Calculated properties

When RbRuF5 in C2/c, No. 15 is calculated with DFT-r2SCAN, the electron mass (along c) is 19 m_e.
When Li6WN4 in P42/nmc, No. 137 is calculated with DFT-r2SCAN, the electron mass (in the ab plane) is 1.6 m_e and the electron mass (along c) is 2.3 m_e.
When RaLaMgRuO6 in I-4, No. 82 is calculated with DFT-r2SCAN, the electron mass (in the ab plane) is 3.1 m_e and the electron mass (along c) is 1.8 m_e.
When Lu2Te5O13 in P-1, No. 2 is calculated with r2SCAN+rVV10, the electron mass (at 14° from [01−1]) is 0.86 m_e, the electron mass (at 16° from [110]) is 1.4 m_e and the electron mass (at 26° from [1−10]) is 1.9 m_e.